Computed values

According to HSE06, Na3I2Br (I4/mmm) has a computed band gap E_g of 4.8 eV.